Crystal & Space group & System & Functional & E_f(q = +1, EF = E_VBM) [eV] & E_f(q = -1, EF = E_VBM) [eV] \\
\hline
Bi2MgSe4 & R-3m & interstitial H, in the growth that favours it most & r2SCAN+rVV10 with HSE06 band edges & 0.86 & 2.62 \\